{"formula": "ThNF", "sg": "R-3m, no. 166", "case": "gap: G0W0, wavelength: 589, thickness: 500", "xc": "an independent-particle absorption spectrum (r2SCAN, shifted to G0W0's gap)", "Abbe number (νd)": 27.9}